Calculated properties

We ran r2SCAN meta-GGA on Y2Zn2Al3 in Cmcm and found that its mean Bader basin volume (Y) is 17.1 Å³, its mean Bader basin volume (Zn) is 22.0 Å³ and its mean Bader basin volume (Al) is 19.4 Å³.

When interstitial H in Sr4Ta2O9 in P63/m is calculated with HSE06 hybrid DFT, the transition level above valence band (+1/-1) is 3.92 eV and the transition level below conduction band (+1/-1) is 1.97 eV.

When Si0.89Zr0.11OxNy glass (N/(N+O) = 0.76) is calculated with r2SCAN+rVV10 (remark: a learned potential made the glass), the mean Born charge (N) is -2.47 e, the mean Born charge (O) is -2.09 e, the mean Born charge (Si) is 3.33 e and the mean Born charge (Zr) is 4.43 e.

We ran r2SCAN meta-GGA on La2Pd2SnP in P-6m2 and found that its field gradient Vzz (La) is -0.97 ×10²¹ V/m², its field gradient's asymmetry (La) is 0.00, its quadrupole coupling size (La) is 4.82 MHz, its highest NQR line (La) is 1.03 MHz, its field gradient Vzz (P) is -5.27 ×10²¹ V/m² and its field gradient's asymmetry (P) is 0.00.

We ran r2SCAN+rVV10 on SrIn2NpBr8 in P2/m and found that its energy above hull is 135 meV/atom, its cohesive energy is 3.48 eV/atom, its density is 4.43 g/cm³ and its formation energy with spin-orbit coupling is -1.469 eV/atom.

When Zn3Al2S6 in R3 is calculated with r2SCAN meta-GGA (remark: signs depend on the cell's orientation), the Pockels coefficient (r33) is -1.00 pm/V, the Pockels coefficient (r51) is 0.84 pm/V, the Pockels coefficient (r13) is 0.68 pm/V, the Pockels coefficient (r11) is 0.54 pm/V, the Pockels coefficient (r41) is 0.11 pm/V and the Pockels coefficient (r22) is -0.03 pm/V.

We ran r2SCAN meta-GGA on AgAl in P4/nmm and found that its density of states within about 0.4 eV of the Fermi level is 0.227 states/eV per atom and its highest zone-centre vibration of the computed cell is 303.8 cm⁻¹.

We ran r2SCAN+rVV10 on ordered Cs0.5Rb0.5H2As in Pm and found that its electron effective mass is 0.61 m_e.

We ran r2SCAN meta-GGA on SrAgCuSe2 in C2/m and found that its energy above hull is 94 meV/atom, its cohesive energy is 3.67 eV/atom and its density is 6.09 g/cm³.

We ran HSE06+SOC on electrons as charge carriers in germanium monosulfide (GeS) in P21/m and found that its highest power factor over relaxation time (300 K) is 2.8 ×10¹⁰ W/(m K² s), its highest power factor over relaxation time (600 K) is 7.7 ×10¹⁰ W/(m K² s) and its highest power factor over relaxation time (900 K) is 19 ×10¹⁰ W/(m K² s).

We ran r2SCAN meta-GGA on Ta3Si in I-4 and found that its volume is 16.8 Å³/atom.

When Li2FeOsO6 in R3 is calculated with r2SCAN+U, the magnetic moment is 0.40 μB/atom.

When Rb2FeCl2F2 in C2/m is calculated with HSE06 hybrid DFT, the calculated band gap is 4.19 eV.

We ran r2SCAN+rVV10 on C6H14N4 in C2/c and found that its electron density of states mass is 7.6 m_e, its effective density of conduction states at 300 K is 5.3e+20 per cm³, its distance to the next conduction band is 0.00 eV, its hole mass is 4.3 m_e, its hole density of states mass is 3.7 m_e and its effective density of valence states at 300 K is 1.8e+20 per cm³.

When FeAs2O in Pmc21 is calculated with r2SCAN+rVV10 shifted to the HSE06 gap, the calculated onset above band gap is 0.24 eV, the onset of direct absorption at 10 per μm is 2.01 eV, the direct absorption at 589 nm is 17 per μm and the efficiency of an ideal solar cell 0.5 μm thick by direct absorption is 24.1 %.

When Ba2AgCuTe2F2 in P-4m2 is calculated with r2SCAN meta-GGA, the density is 6.36 g/cm³.

We ran GGA-PBEsol on barium thioaluminate (BaAl2S4) in Ama2 and found that its calculated smallest direct gap is 3.328 eV. Experimentally, BaAl2S4 (cubic, Pa-3) has a band gap of 4.1 eV.

We ran r2SCAN+rVV10 with HSE06 band edges on Te on the Bi site in Bi6TeO12 in R-3 (in the growth environment that most promotes this defect) and found that its formation energy with Fermi level at valence band top (charge +1) is -1.24 eV, its formation energy with Fermi level at valence band top (charge 0) is 1.43 eV and its formation energy with Fermi level at valence band top (charge -1) is 3.08 eV.

We ran r2SCAN+rVV10 on SrIn2P2 in P63/mmc and found that its shear modulus is 38 GPa and its Young's modulus is 94 GPa.

We ran GGA-PBEsol on SrMg5Pd2 in Immm and found that its formation energy is -0.40 eV/atom.

We ran r2SCAN meta-GGA on Y6Ru5Ga in Immm and found that its absorption of a small sphere in water (400 to 700 nm) is 19 μm²/μm³ and its absorption of a small sphere in water (700 to 1350 nm) is 5.6 μm²/μm³.

We ran r2SCAN meta-GGA on NaTi2V3O12 in R-3c and found that its calculated band gap is 2.52 eV.

When RhPdAuBi in F-43m is calculated with r2SCAN meta-GGA, the electrons per atom (filled shells, Bi 6s) is 1.8, the band centre from the Fermi level (filled shells, Bi 6s) is -11.30 eV, the electrons per atom (filled shells, Bi 6p) is 3.1 and the band centre from the Fermi level (filled shells, Bi 6p) is -4.30 eV.

When a Sb-site vacancy in Ga4GeSb2Te in I-42m is calculated with r2SCAN+rVV10 with HSE06 band edges (remark: further charges may be stable), the transition level above valence band (+1/-1) is 0.24 eV, the transition level below conduction band (+1/-1) is 0.67 eV, the transition level above valence band (-1/-2) is 0.71 eV, the transition level below conduction band (-1/-2) is 0.20 eV, the transition level above valence band (-2/-3) is 0.72 eV and the transition level below conduction band (-2/-3) is 0.19 eV.